DFT results

Within r2SCAN, orthorhombic Ga5ZnIr6 in Cmmm is found to have an absorption cross section per unit volume of a small sphere in water from 400 to 700 nm of 14 μm²/μm³ and an absorption cross section per unit volume of a small sphere in water from 700 to 1350 nm of 6.1 μm²/μm³.